Simulation summary

r²SCAN+rVV10 predicts that BaLuCuS3 (Cmcm) (temperature: 300) has a phonon mean free path at 50% cumulative lattice thermal conductivity at 300 K (BTE, r2SCAN) of 23.6 nm. r²SCAN+D4 gives NbOI2 (C2, No. 5) (temperature: 300) a phonon mean free path at 50% cumulative lattice thermal conductivity at 300 K (BTE, r2SCAN) of 39.8 nm. r²SCAN+rVV10 gives NbSe2Br2 (C2/m, No. 12) a phonon mean free path at 50% cumulative lattice thermal conductivity at 300 K (BTE, r2SCAN) of 48.0 nm, a κ_L (avg., isotopically pure, 300 K, r2SCAN-BTE) of 3.63 W m⁻¹ K⁻¹, a four-phonon contribution to the total scattering rate of heat-carrying phonons at 300 K (BTE, r2SCAN) of 7 % and a maximum over directions of the lattice thermal conductivity (LTC) at 300 K using r²SCAN with a dispersion correction of 6.1 W m⁻¹ K⁻¹. r2SCAN meta-GGA predicts that BaIn4P4 (P-3m1, No. 164) (temperature: 300) has a phonon mean free path at 50% cumulative lattice thermal conductivity at 300 K (BTE, r2SCAN) of 90.3 nm.